Calculated properties

| crystal | space group | theory | result |
|---|---|---|---|
| ZnGa2GeN4 | Pmm2 | optPBE-vdW | unit-cell volume (Z = 1) 95.51 Å³ |
| monoclinic PbSiCSn | No. 8 | PET-MAD-S 1.6 (machine-learned potential) | volume of the conventional unit cell 509.9 Å³; number of atoms in the cell 24 |